Calculated properties

Formula & Symmetry & System & Functional & Result \\
\hline
MgCo₂F₆ & R3 & - & HSE06 hybrid DFT & computed band gap 4.80 eV \\
BaLa₂ZnS₅ & I4/mcm & - & r2SCAN meta-GGA & mean electron mass 0.58 m_e \\
NaAgSn₂F₁₀·2H₂O & C2/m & - & HSE06 hybrid DFT & computed least direct gap 4.28 eV; computed band gap with spin-orbit coupling 4.22 eV \\
Mg₂Ni₃Ir & R3̄m & - & r2SCAN meta-GGA & mean Bader charge (Mg) 1.62 e; mean Bader charge (Ni) -0.50 e; mean Bader charge (Ir) -1.75 e \\
Hf₃Mn₂Pd & P4/mmm & +2% biaxial strain parallel to (110) & DFT (PBEsol) & volume 16.4 Å³/atom \\
hexagonal delafossite YCuO₂ & - & - & r2SCAN+U & net moment 0.00 μB/atom \\
1L Bi₂Se₃ contacted by ZrSiTe & - & - & r2SCAN+rVV10 & unrelaxed work of separation 0.260 J/m²; spacing 3.45 Å; work function of the contact 4.92 eV; change of vacuum level on adding the sheet 0.120 eV \\
glaserite-type K₃NaMo₂O₈ & P3̄m1 & - & r2SCAN meta-GGA & shear modulus 16.3 GPa; Young's modulus 41.8 GPa; Poisson ratio 0.28; density 3.22 g/cm³; hydrostatic bulk modulus 31.3 GPa; universal anisotropy index 1.0 \\